We ran r2SCAN on PbSb2O6-type CaSb2O6 and found that its rigidity modulus is 57 GPa and its E-modulus is 147 GPa.